First-principles data

Hf2NbIn (P4/mmm) by HSE12 (remark: doubtful) => Fermi velocity averaged over the Fermi surface 5.447 10⁵ m/s
yttrium iron silicide YFe$_4$Si$_2$ (Pnnm, #58) by r2SCAN => ρ$_{calc}$ 6.14 g cm⁻³, ΔE vs. competing phases 31 meV atom⁻¹, cohesion energy 4.98 eV atom⁻¹, DOS at E$_F$ 0.42 per eV per atom